DFT results

| compound | symmetry | method | remark | result |
|---|---|---|---|---|
| RhAuGeSeS<sub>3</sub> | C2/m | MACE-MPA-0 (machine-learned potential) | - | unit cell volume 557.3 Å³; number of formula units Z 4; volume per atom 19.90 Å³ |
| Ga<sub>13</sub>Nb<sub>5</sub> | Cmmm | PBE | - | unit cell volume 586.2 Å³; number of formula units Z 2; volume per atom 16.28 Å³ |
| MnTe | Cmc2<sub>1</sub> | SevenNet-0 (machine-learned potential) | doubtful | unit cell volume (Z = 4) 259.4 Å³ |
| RbNaAs2 | C2221 | r²SCAN+rVV10 | - | unit cell volume (16 atoms) 485.0 Å³; volume per atom 30.31 Å³ |
| Sn<sub>2</sub>AlSr<sub>2</sub> | Ibam | r²SCAN | - | unit cell volume (20 atoms) 666.2 Å³; volume per atom 33.31 Å³ |
| Ni<sub>6</sub>PdFe | P4/mmm | HSE06 | doubtful | unit cell volume (Z = 1) 93.84 Å³ |
| half-Heusler CdLiAs | F-43m | PBEsol+D3 | - | unit cell volume (Z = 4) 237.4 Å³ |
| Ga<sub>2</sub>Mo | P6<sub>2</sub>22 | r²SCAN | - | unit cell volume (9 atoms) 136.6 Å³ |